Crystal, Symmetry, Method, Result
orthorhombic GdCrO3, -, DFT (r2SCAN), average spin moment per Gd atom including induced moments 6.98 Bohr magnetons; average spin moment per Cr atom including induced moments 2.92 Bohr magnetons
CsYMnCl6, P-31m, PET-OMat-S (machine-learned potential), atomic volume 35.1 Å3/atom
Ag5Au2Al, Pbam, DFT (r2SCAN), mean Bader atomic volume of silver 16.7 Å³; mean Bader atomic volume of gold 21.6 Å³; mean Bader atomic volume of aluminum 9.4 Å³
La17Al4Si9N33, F-43m, DFT (r2SCAN), E above hull 3 meV/atom; crystal binding energy relative to isolated atoms 6.05 eV per atom; D_calc 5.79 g/cm^3
LaYZn2As2O2, P4mm, DFT (r2SCAN), 2p-projected electron count per O site in the occupied bands 4.8; O 2p-band center vs. VBM (occupied states) -4.05 eV
YRh2In, P4/mmm, DFT (r2SCAN), minimum Rh–In interatomic distance 2.86 Å; minimum Y–Rh interatomic distance 2.86 Å
Lu5Ge3, P6_3/mcm, DFT (r2SCAN), color coordinate L* 75; a* 1; CIELAB yellow-blue coordinate b* 1; metric chroma C*_ab 1
Tl2PbHgBr4, C2/m, r²SCAN+rVV10, n-type DOS effective mass 0.55 m_e; effective density of states in the conduction band at 300 K 1e+19 per cm³; energy separation to the next conduction band 1.13 eV; hole effective mass m_h* 0.55 m_e; valence-band density-of-states effective mass 0.63 m_e; valence-band effective DOS at 300 K 1.3e+19 per cm³